Simulation summary

yttrium silver telluride (YAgTe2) [R-3m, No. 166] / r²SCAN+rVV10 / electron effective mass: 0.35 m₀
VSbS4 [C2/m, No. 12] / r²SCAN+rVV10 / electron effective mass: 0.96 m₀
Zr2N2O [I4/mmm, No. 139] / PBEsol (remark: doubtful) / electron effective mass: 0.32 m₀
scheelite-type CaMoO4 [I41/a], +2.25% shear strain between [110] and [001] / WC / electron effective mass: 2.80 m₀
ordered Sn0.5Si2.5N4 [Pm, No. 6] / LAK / electron effective mass: 0.52 m₀
C10H4Cl5NO2S [P-1, No. 2], uniaxially strained by -2% along [001] / rVV10 / electron effective mass: 4.00 m₀
potassium molybdenum bromide (K2MoBr6) [I4/m, No. 87] / r²SCAN+U+rVV10 / electron effective mass: 4.30 m₀
lithium manganese chromium oxide (LiMnCrO4) [Imma, No. 74] / r²SCAN+U / electron effective mass: 1.80 m₀
Sr6SSe3Te2 [C2/m] / EV93 (remark: doubtful) / electron effective mass: 0.41 m₀
rubidium cerium tungsten oxide (Rb2CeW3O12) [R-3m, No. 166] / r²SCAN / electron effective mass: 13.00 m₀
AgCd2GaS4 [Pmn21], -1.5% biaxial strain in the (001) plane / GLLB-SC / electron effective mass: 0.18 m₀
Sr2Cu(PO4)2 [C2/m, No. 12] / r²SCAN / electron effective mass: 13.00 m₀